First-principles data

formula  space group  functional  remark  result
MgS (magnesium sulfide)  P4_2/mnm  r2SCAN  -  volume of the unit cell 188.2 Å³; number of formula units Z 4
Fe3NiO6  Cmmm  r2SCAN  not the ground state; doubtful  conventional cell volume (20 atoms) 188.4 Å³; volume per atom 9.419 Å³
Sc5Se2  C2/c  r2SCAN  -  unit cell volume (28 atoms) 617.1 Å³
SnPb2S3  P-3m1  r2SCAN  -  volume of the conventional unit cell 155.8 Å³; number of atoms in the cell 6
PbGeSTe  R3m  revTPSS  -  cell volume (hexagonal axes, 12 atoms) 319.6 Å³; volume per atom 26.64 Å³
Ba7In2SbN2  Cmmm  r2SCAN+rVV10  -  volume of the unit cell 801.1 Å³; number of atoms in the cell 24; volume per atom 33.38 Å³
V2CTe  P6_3/mmc  PBEsol  -  volume of the conventional unit cell (8 atoms) 107.0 Å³; volume per atom 13.38 Å³
Sr3AlN3  P21/c  r2SCAN+rVV10  -  cell volume V 471.5 Å³; number of formula units Z 4; volume per atom 16.84 Å³
beta-indium monoselenide  -  SevenNet-0+D3(BJ) (machine-learned potential)  -  unit-cell volume (8 atoms) 238.6 Å³; volume per atom 29.82 Å³
AgZn4  C2/m  PET-MAD-S 1.6 (machine-learned potential)  -  volume of the unit cell 148.3 Å³; number of atoms in the cell 10
Co2Ru3Mo  P-6m2  mBEEF  doubtful  conventional cell volume 77.25 Å³; number of formula units Z 1
MgCaSe2  P4/mmm  SCAN  -  unit cell volume 94.07 Å³; number of atoms in the cell 4; volume per atom 23.52 Å³
GeSc2S4  C2/m  r2SCAN  -  volume of the unit cell 302.8 Å³; number of atoms in the cell 14
Pt4Pd3Mn  I4/mmm  r2SCAN  -  volume of the unit cell 240.2 Å³; number of atoms in the cell 16
VNb2TiN4  Pmm2  PET-OMAD-S (machine-learned potential)  -  volume of the conventional unit cell 77.15 Å³; number of atoms in the cell 8
Cu5AuAg2  Amm2  r2SCAN+D3(BJ)  -  unit cell volume (16 atoms) 216.9 Å³
GeB2Se5  C2  r2SCAN+rVV10  -  cell volume 320.8 Å³; number of atoms in the cell 16
Sn5C4Ge  R3m  r2SCAN  -  cell volume (hexagonal axes, 30 atoms) 545.7 Å³
Nb2VGe6  C222  PET-OMat-S (machine-learned potential)  -  unit cell volume 288.4 Å³; number of formula units Z 2
MoCr2MnO8  Cmmm  r2SCAN+U  -  unit-cell volume 240.5 Å³; number of atoms in the cell 24; volume per atom 10.02 Å³
V4Co2O13  C2/m  PBE+U  -  unit cell volume (38 atoms) 476.9 Å³
NiCoGeSi  P2_1/m  PBEsol  -  unit-cell volume (Z = 2) 98.41 Å³; volume per atom 12.30 Å³
ZrSnS4  I-4  MACE-MPA-0 (machine-learned potential)  doubtful: it relaxed to a cell whose proportions differ from the given one's by over 8%  unit cell volume 422.6 Å³; number of atoms in the cell 12
SnAg2CaSe4  I-42m  PBEsol  -  unit-cell volume (16 atoms) 454.6 Å³; volume per atom 28.41 Å³